Task: estimate the r²SCAN result for BiScF6 (space group R-3).
Answer: volume 18 Å³/atom